Simulation summary

r2SCAN+rVV10 gives Ba3Te2O9 [P63/mmc] a volume of the conventional unit cell of 421.4 Å³ and a number of atoms in the cell of 28.